Task: estimate the r²SCAN+rVV10 result for amorphous Ge₈Te₂₇Se₆₅ (at.%) (remark: a learned potential made the glass).
Answer: density 4.71 g/cm3

Task: estimate the DFT (r2SCAN) result for Sc₆GeTe₅ (space group P6̄2m).
Answer: density 5.40 g/cm3, decomposition energy (negative if stable) -4 meV atom⁻¹, atomization energy per atom 4.59 eV per atom and electronic density of states at the Fermi level N(EF) 0.50 per eV per atom